Computed values

crystal, space group, functional, result
HfTi2Ni2Si3, Pm, PET-OMat-S (machine-learned potential), unit cell volume 117.4 Å³; number of atoms in the cell 8
La5AgGa2, I4/mcm, r²SCAN, volume of the conventional unit cell (Z = 4) 974.7 Å³
GaAl3P2As2, C2, r²SCAN, volume of the unit cell 691.0 Å³; number of atoms in the cell 32; volume per atom 21.59 Å³
BaCoF4, Cmc21, r²SCAN, cell volume V (Z = 4) 352.1 Å³; volume per atom 14.67 Å³